According to r²SCAN+rVV10 on a learned potential's paths, Se vacancy migration in antimonselite (Sb2Se3) (ion charge: -2, path: the easiest that leads in all three directions) has a migration barrier in all three directions of 1.23 eV.